First-principles data

crystal & space group & theory & energetic preference for ferromagnetism over the lowest-lying alternative ordering [meV per magnetic atom] \\
\hline
FeO & C2/c, #15 & r2SCAN+U & -54.1 \\